Computed values

DFT (r2SCAN) run on CoRu₃ (P6̄m2) finished: formation energy = 0.11 eV per atom
r2SCAN+U run on SnV₃O₈ (P1), at 300 K finished: upper cut-off frequency enclosing 50% of the integrated spectral thermal conductivity κ(ω) for 100 nm grains = 104 cm^-1, upper cut-off frequency enclosing 90% of the integrated spectral thermal conductivity κ(ω) for 100 nm grains = 285 cm^-1
DFT (r2SCAN) run on YMg₃(AsO₄)(SO₄)₃ (P4̄m2) finished: formation energy = -2.17 eV per atom
DFT (LDA) run on Co₃Si (Fm3̄m) finished: average DOS within approximately ±0.2 eV of the Fermi level = 1.793 states/eV per atom, average Fermi velocity = 1.684 10⁵ m/s, spin polarisation near the Fermi level = -73.44 %, largest local magnetic moment (spin contribution) = 1.315 μB
DFT (r2SCAN) run on Li₂EuSi (Pmmn) finished: net magnetization = 0.94 T, spin polarization ratio at the Fermi level = 92 %
r2SCAN+U+rVV10 run on Ba2NiCl6 (P21/c) finished: formation energy = -2.31 eV per atom
MGGAC run on Cu₂CoCrO₄ (C2/m), +2.4% biaxial strain in the (001) plane finished: largest local magnetic moment (spin contribution) = 2.824 μB
DFT (r2SCAN) run on NaAlSi₃O₈ (Pc) finished: electron effective mass mn* (density of states) = 0.50 m₀, effective DOS Nc (T = 300 K) = 8.9e+18 cm⁻³, energy of the next conduction band above the lowest one = 2.07 eV, valence-band hole effective mass = 9.7 m₀, hole DOS effective mass = 9.3 m₀, VB effective density of states at 300 K = 7.1e+20 cm⁻³
DFT (r2SCAN) run on Sr₂AlSi₃ (Imm2) finished: PDOS(EF) of strontium 4d orbitals per eV per atom of Sr = 0.36, PDOS(EF) of aluminum 3p orbitals per eV per atom of Al = 0.34, PDOS(EF) of silicon 3p orbitals per eV per atom of Si = 0.25
DFT (r2SCAN) run on Ba6PdAg5 (Cmmm) finished: second-order elastic constant C11 = 43.3 GPa, second-order elastic constant C12 = 19.8 GPa, second-order elastic constant C13 = 19.0 GPa, second-order elastic constant C22 = 44.4 GPa, second-order elastic constant C23 = 19.0 GPa, second-order elastic constant C33 = 45.0 GPa
hybrid DFT (HSE06) run on scheelite-type LuVO4 (I41/a), N on O's site (remark: further charges may be stable) finished: trap level Et − Ev (3+/+) = 1.86 eV, trap depth Ec − Et (3+/+) = 2.31 eV, trap level Et − Ev (+/0) = 1.96 eV, donor ionization energy (+/0) = 2.21 eV, acceptor ionization energy (0/-) = 2.05 eV, trap depth Ec − Et (0/-) = 2.12 eV
DFT (r2SCAN) run on LaPt₂Sb (Pnma) finished: Pt–Sb nearest-neighbor distance = 2.64 Å, La–Pt nearest-neighbor distance = 3.06 Å
r2SCAN+rVV10 run on BiHgO₂Br (P2₁/m) finished: mean Bi Bader volume = 21.7 Å³, mean Hg Bader volume = 20.0 Å³, mean O Bader volume = 13.6 Å³, mean Br Bader volume = 33.3 Å³
DFT (r2SCAN) run on ZrAu₃Zn₆ (P2₁/m) finished: electric field gradient Vzz at Zr = -4.87 ×10²¹ V/m², asymmetry parameter η of the Zr EFG tensor = 0.28, abs(CQ) for Zr = 20.7 MHz, maximum zirconium nuclear quadrupole resonance (NQR) frequency = 6.12 MHz
MACE-MPA-0+D3(BJ) (machine-learned potential) run on indium orthoniobate (I4̄m2) finished: formation energy = -2.27 eV per atom
PBEsol+DMFT run on 1T-VS2 (P-3m1), at 1.5 GPa finished: largest screened d-shell local moment in the paramagnetic phase = 0.332 μB, largest instantaneous d-electron local moment = 1.816 μB, effective mass enhancement = 1.340
DFT (r2SCAN) run on ScHf₂NiIr₂Al₃ (Amm2) finished: electric field gradient Vzz at Sc = 2.90 ×10²¹ V/m², asymmetry parameter η of the Sc EFG tensor = 0.07, abs(CQ) for Sc = 15.4 MHz, maximum scandium nuclear quadrupole resonance (NQR) frequency = 3.30 MHz
DFT (r2SCAN) run on Ir₆ZnAl₅ (Cmmm) finished: B0 = 250 GPa
r2SCAN with spin–orbit coupling run on Sr₆BiAl(BO₃)₆ (R3̄), CB electrons (remark: The electrons are so heavy that they may hop rather than move in bands, which the calculation assumes) finished: Seebeck coefficient S at T = 300 K and doping concentration 1e+18 cm⁻³ = -718 uV/K, Seebeck coefficient S at T = 300 K and doping concentration 1e+19 cm⁻³ = -520 uV/K, Seebeck coefficient S at T = 300 K and doping concentration 1e+20 cm⁻³ = -320 uV/K, Seebeck coefficient S at T = 300 K and doping concentration 1e+21 cm⁻³ = -111 uV/K
DFT (r2SCAN) run on Ti₃Cd₂B₄ (0001) (P3̄m1), slab: large finished: E_ads(H) from r2SCAN = 0.12 eV
DFT (r2SCAN) run on CoIr₆Pt (C2/m) finished: PDOS(EF) of cobalt 3d orbitals per eV per atom of Co = 1.08, PDOS(EF) of iridium 5d orbitals per eV per atom of Ir = 0.87, PDOS(EF) of platinum 5d orbitals per eV per atom of Pt = 0.84
r2SCAN+rVV10 with HSE06 band edges run on HgCdS₂ (Pna2₁), In dopant on a Cd site finished: trap level Et − Ev (+/0) = 1.31 eV, donor ionization energy (+/0) = 0.01 eV
hybrid DFT (HSE06) run on monoclinic HfO2 (P21/c), Sc on Hf's site next to interstitial F (remark: Sc_Hf–F_i(0) can rearrange into a lower defect; the host may rearrange around Sc_Hf–F_i(0); the host may rearrange around Sc_Hf–F_i(-1); Sc_Hf–F_i can rearrange into a lower defect) finished: acceptor ionization energy (0/-) = 1.26 eV, trap depth Ec − Et (0/-) = 4.43 eV
r2SCAN+U run on BaNi2HfO6 (Cm) (remark: the magnetic order is undecided) finished: largest atom-resolved magnetic moment = 1.67 μB, net magnetization = 0.05 T, magnitude of the spin polarisation of the Fermi-level density of states = 1 %, energy by which FM order is favored over the best competing order = -30 meV per magnetic atom